monoclinic Ag₂CdSiS₄ (space group #4) was studied in r²SCAN, where its unit cell volume (Z = 2) equals 357.4 Å³.

Within MACE-MPA-0 (machine-learned potential), rock-salt InN (space group Fm-3m) is found to have a cell volume V of 103.4 Å³ and a number of atoms in the cell of 8.

Within HSE06+D3, rhombohedral BiInSe₂Te (space group #166) is found to have a volume of the unit cell (hexagonal axes) of 877.8 Å³ and a number of atoms in the cell of 30.

tetragonal AgCdZnGaS₄ (space group #82) was studied in r2SCAN+rVV10, where its cell volume (Z = 2) equals 345.4 Å³.

Within SevenNet-l3i5+D3(BJ) (machine-learned potential), monoclinic CaSnAs₂O₈ (space group #12) is found to have a volume of the unit cell (Z = 2) of 328.4 Å³.

Within PET-MAD-S 1.6 (machine-learned potential), monoclinic Na₄GaICl₄ (space group #12) is found to have a cell volume V (20 atoms) of 508.8 Å³.

rhombohedral CaNi₃Ge₇ (space group #167) was studied in PBE, where its unit cell volume (hexagonal axes, Z = 6) equals 1077 Å³.

Within PBEsol, HfNb2WP4 (space group Pmm2) is found to have a unit-cell volume (Z = 1) of 125.1 Å³.